| Crystal | Symmetry | Method | Result |
|---|---|---|---|
| YSc2Ge4 | Immm | PBEsol | volume of the conventional unit cell (14 atoms) 271.7 Å³ |
| Al26Ti6O43 | R-3, No. 148 | r2SCAN | volume of the conventional unit cell (hexagonal axes) 1993 Å³; number of formula units Z 3 |
| LaTi2BiO6 | I4mm, No. 107 | PBEsol | volume of the conventional unit cell (20 atoms) 307.2 Å³ |
| KAg3Se2 | C2/m, No. 12 | r2SCAN | volume of the conventional unit cell (24 atoms) 580.1 Å³ |
| Pt4Se3S | I-42m | HISS | volume of the conventional unit cell (16 atoms) 330.6 Å³ |
| zinc-blende PbTe | F-43m | GFN1-xTB (tight binding) | volume of the conventional unit cell (8 atoms) 349.1 Å³; volume per atom 43.64 Å³ |
| La2RuOsGe2 | P-4m2, No. 115 | r2SCAN | volume of the conventional unit cell 133.7 Å³; number of atoms in the cell 6 |
| Rh4NiIn5 | P4/mmm, No. 123 | MACE-MPA-0 (machine-learned potential) | volume of the conventional unit cell (Z = 1) 167.0 Å³ |
| La2PtAu | P21/m, No. 11 | r2SCAN | volume of the conventional unit cell (Z = 2) 212.2 Å³ |
| B1 SrS | - | PBE | volume of the conventional unit cell (8 atoms) 222.7 Å³ |
| Sr3MgIrO6 | R-3c, No. 167 | MACE-MPA-0 (machine-learned potential) | volume of the conventional unit cell (hexagonal axes) 924.0 Å³; number of atoms in the cell 66 |
| CoFe4F15 | P21/m, No. 11 | r2SCAN+U | volume of the conventional unit cell (40 atoms) 557.6 Å³ |
| WFeNi2 | I-4m2, No. 119 | r2SCAN | volume of the conventional unit cell (8 atoms) 94.80 Å³ |
| Ti2VZn | Cmmm | optB88-vdW | volume of the conventional unit cell (8 atoms) 122.7 Å³ |
| Rb2LiInF6 | Fm-3m, No. 225 | r2SCAN | volume of the conventional unit cell 589.2 Å³; number of atoms in the cell 40 |
| ordered WRuGe0.5Si3.5 | Pm, No. 6 | PBE | volume of the conventional unit cell (12 atoms) 165.8 Å³ |
| Ni2Zn2Ge | P-3m1 | PBEsol | volume of the conventional unit cell (5 atoms) 66.60 Å³; volume per atom 13.32 Å³ |
| Rb3MnF7 | P4/mbm | r2SCAN+U | volume of the conventional unit cell (Z = 2) 375.3 Å³ |
| NaBa4Sb3O12 | Im-3m, No. 229 | HSE06 | volume of the conventional unit cell (Z = 2) 569.2 Å³ |
| Sr3WCr2MnCu2 | P3m1, No. 156 | r2SCAN | volume of the conventional unit cell (9 atoms) 226.9 Å³ |
| CO2 | P42/mnm, No. 136 | SCAN+rVV10 | volume of the conventional unit cell 77.35 Å³; number of atoms in the cell 6; volume per atom 12.89 Å³ |
| Ta2MoAl8Ni | P3m1, No. 156 | EAM (force field) | volume of the conventional unit cell (Z = 1) 196.6 Å³ |
| ordered YIn0.5Ga0.5S3 | P-6m2, No. 187 | LDA | volume of the conventional unit cell 226.3 Å³; number of atoms in the cell 10 |
| Sc4CNS2 | P2/m, No. 10 | r2SCAN | volume of the conventional unit cell (8 atoms) 118.5 Å³ |
| WC-type WN | - | PBE | volume of the conventional unit cell (Z = 1) 20.75 Å³ |
| Cu2Al2SeS3 | Pm, No. 6 | HSE06+D3 | volume of the conventional unit cell 149.2 Å³; number of formula units Z 1 |
| KTlHfF6 | P312, No. 149 | LDA | volume of the conventional unit cell 161.1 Å³; number of atoms in the cell 9 |
| NaYO2 | R-3m | PBEsol | volume of the conventional unit cell (hexagonal axes) 164.8 Å³; number of atoms in the cell 12 |
| VTe2 | P-3m1 | vdW-DF2 | volume of the conventional unit cell (3 atoms) 89.55 Å³ |
| CuFeSb | P4/nmm, No. 129 | PET-OMat-S (machine-learned potential) | volume of the conventional unit cell (Z = 2) 95.90 Å³ |
| Mg5In6Al | Immm, No. 71 | r2SCAN | volume of the conventional unit cell 538.6 Å³; number of formula units Z 2 |
| HfZrV2C3N | P2/m | PET-OMAD-S (machine-learned potential) | volume of the conventional unit cell (Z = 2) 165.4 Å³; volume per atom 10.34 Å³ |